{"formula": "t-ZrO2", "xc": "r²SCAN, quasi-harmonic to first order", "mean linear thermal expansion at 300 K by r2SCAN [10⁻⁶/K]": 10.6, "mean linear thermal expansion from 300 to 1000 K by r2SCAN [10⁻⁶/K]": 11.9, "mean Grüneisen parameter at 300 K by r2SCAN": 2.02, "thermal pressure coefficient at 300 K by r2SCAN [MPa/K]": 5.58, "experiment": "linear thermal expansion coefficient 10.5 10⁻⁶/K (tetragonal, 273 to 1273 K)"}